{"formula": "Y2Zr2Ir4AlGa", "sg": "C222", "xc": "MACE-MPA-0 (machine-learned potential)", "remark": "doubtful: the cell and its end members may not have kept one structure", "formation energy referenced to the I-4m2 phases of YZrIr2Al and YZrIr2Ga [meV/atom]": -1.354}